Computed values

At the MACE-MPA-0 (machine-learned potential) level, CaZnO2 (Pnma, orthorhombic) shows a volume of the conventional unit cell of 198.8 Å³ and a number of formula units Z of 4. According to r²SCAN, Li2AlGe (F-43m, cubic) has a conventional cell volume of 256.8 Å³, a number of atoms in the cell of 16 and a volume per atom of 16.05 Å³. At the vdW-DF-C09 level, Rb3NbO4 (I-42m, tetragonal) shows a cell volume V of 380.7 Å³ and a number of atoms in the cell of 16. According to GGA-PBEsol, HfAu2Mg (P4/mmm, tetragonal) has a volume of the conventional unit cell (4 atoms) of 72.34 Å³. At the GGA-PBE level, CdGeNSb (P3m1, trigonal) shows a cell volume V of 91.66 Å³ and a number of formula units Z of 1. According to r²SCAN+rVV10, BaCa2Ru2O7 (P42/mnm, tetragonal) has a cell volume V (Z = 4) of 608.2 Å³. According to BLYP, Y2Fe14B (P42/mnm, tetragonal) has a volume of the conventional unit cell of 938.4 Å³ and a number of atoms in the cell of 68. According to GGA-PBEsol, ordered Ta0.5Nb0.5N (P-6m2, hexagonal) has a volume of the unit cell of 42.61 Å³ and a number of atoms in the cell of 4. According to r²SCAN+U, Li2FeO3 (C2/m) has a cell volume V (24 atoms) of 203.8 Å³. According to r²SCAN, InN (P-6m2, hexagonal) has a unit-cell volume of 26.26 Å³ and a number of atoms in the cell of 2. At the GGA-PBEsol level, Cu3AgIn3Sn (Pmm2, orthorhombic) shows a cell volume of 143.8 Å³ and a number of formula units Z of 1. According to r²SCAN, Sr2Ga5Al3 (Ibam) has a unit-cell volume of 850.8 Å³ and a number of atoms in the cell of 40. At the r²SCAN level, La2Pd2Au3 (C2/m, monoclinic) shows a unit-cell volume of 303.6 Å³, a number of formula units Z of 2 and a volume per atom of 21.69 Å³. At the HSE06 level, HfZrTa2V4Ge4 (I4mm) shows a conventional cell volume (24 atoms) of 377.5 Å³. According to r²SCAN+rVV10, C11H14N2O5 (P-1) has a cell volume V (Z = 2) of 554.2 Å³ and a volume per atom of 8.660 Å³. At the r²SCAN level, Ti4IrAg (P4/mmm, tetragonal) shows a cell volume (6 atoms) of 97.76 Å³.